Calculated properties

DFT (r2SCAN) predicts that Rb2TlBr3 (Immm) has a cell volume V (Z = 2) of 480.0 Å³ and a volume per atom of 40.00 Å³.

DFT-LDA predicts that PNO (I212121) has a unit cell volume of 146.7 Å³ and a number of formula units Z of 4.

MACE-MPA-0 (machine-learned potential) predicts that δ-AuSn (P63/mmc) has a unit cell volume (4 atoms) of 95.39 Å³ and a volume per atom of 23.85 Å³.

hybrid DFT (HSE06) predicts that PbZn3Se2Te2 (R3m) has a volume of the unit cell (hexagonal axes) of 702.4 Å³, a number of formula units Z of 3 and a volume per atom of 29.27 Å³.

DFT (r2SCAN) gives NaAgCdAs2 (I-4m2) a volume of the conventional unit cell of 225.7 Å³, a number of atoms in the cell of 10 and a volume per atom of 22.57 Å³.

DFT (r2SCAN) gives Gd3As2Te (C2/m) a unit cell volume of 648.0 Å³ and a number of atoms in the cell of 24.

optB88-vdW predicts that TaMo2N3 (R32) has a unit cell volume (hexagonal axes, Z = 3) of 188.8 Å³.

MS1 gives Ga4N2PAs (Amm2) a cell volume (Z = 2) of 257.4 Å³.

revPBE predicts that alpha-TeO2 (P41212) has a unit cell volume (12 atoms) of 208.0 Å³.

r2SCAN+rVV10 predicts that Zn2Te3O8 (C2/c) has a volume of the unit cell of 748.3 Å³ and a number of atoms in the cell of 52.

DFT (PBE) gives Ga2AlN3 (P63mc) a unit cell volume of 136.7 Å³, a number of formula units Z of 2 and a volume per atom of 11.39 Å³.

HSE06+D3 predicts that C18H10Cl2O2S2 (P-1) has a conventional cell volume of 391.4 Å³ and a number of formula units Z of 1.

hybrid DFT (HSE06) predicts that Lu2MgZrO6 (P21/c) has a cell volume V (Z = 2) of 238.4 Å³.

PET-OMAD-S (machine-learned potential) predicts that GaAl2As3 (P3m1) has a unit cell volume (Z = 1) of 137.1 Å³.

MACE-MPA-0 (a learned potential that was trained on PBE), at its own relaxed structure and not DFT's gives scacchite (MnCl2) (R-3m) a cell volume (hexagonal axes, 9 atoms) of 265.7 Å³ and a volume per atom of 29.52 Å³.

PET-OMat-S (machine-learned potential) gives CaLaCo4Ge4 (P4/mmm) a unit cell volume of 168.7 Å³, a number of atoms in the cell of 10 and a volume per atom of 16.87 Å³.

PET-MAD-S 1.6 (machine-learned potential) predicts that NbV2C3 (Immm) has a volume of the unit cell (12 atoms) of 118.1 Å³ and a volume per atom of 9.841 Å³.

r2SCAN+rVV10 gives CsPt2Te3 (R-3m) a unit-cell volume (hexagonal axes, Z = 6) of 1169 Å³.

r2SCAN+rVV10 predicts that K3Pr2TmTe6 (C2/m) has a volume of the conventional unit cell (Z = 2) of 871.2 Å³ and a volume per atom of 36.30 Å³.

r2SCAN+U gives Fe3VO6 (C2) a volume of the unit cell of 437.2 Å³, a number of atoms in the cell of 40 and a volume per atom of 10.93 Å³.

PET-OMAD-S (machine-learned potential) predicts that AgCuAl6 (Fm-3m) has a volume of the conventional unit cell (Z = 4) of 491.5 Å³.

DFT (r2SCAN) predicts that Cu2CdSnTeS3 (Cm) has a conventional cell volume (Z = 2) of 371.4 Å³.

DFT (r2SCAN) predicts that NaLu5S8 (P2/m) has a cell volume V of 325.6 Å³, a number of formula units Z of 1 and a volume per atom of 23.26 Å³.

MACE-MPA-0 (machine-learned potential) gives Cs2SnGeBr6 (P4/m) a volume of the unit cell of 381.5 Å³ and a number of formula units Z of 1.

DFT (r2SCAN) predicts that ZrWN (P4/nmm) has a unit cell volume (Z = 2) of 86.88 Å³.

r2SCAN+U predicts that LiMgCoF6 (P42nm) has a unit cell volume of 190.4 Å³ and a number of formula units Z of 2.

PET-OMAD-S (machine-learned potential) predicts that Mg4GeSiO8 (P3m1) has a conventional cell volume of 150.7 Å³, a number of formula units Z of 1 and a volume per atom of 10.76 Å³.

DFT (r2SCAN) predicts that CsAu3 (P-62m) has a unit-cell volume of 127.7 Å³, a number of formula units Z of 1 and a volume per atom of 31.93 Å³.

SevenNet-0 (machine-learned potential) predicts that VW2MoC4 (Pmm2) has a volume of the conventional unit cell (8 atoms) of 81.70 Å³.

DFT (PBEsol) predicts that LaAlGa2S6 (P4/mmm) has a volume of the unit cell (10 atoms) of 209.4 Å³.

PET-OMat-S (machine-learned potential) gives hcp Cd a volume of the conventional unit cell (2 atoms) of 45.34 Å³.

DFT (r2SCAN) predicts that L12 TiAl3 (Pm-3m) has a cell volume of 61.92 Å³ and a number of formula units Z of 1.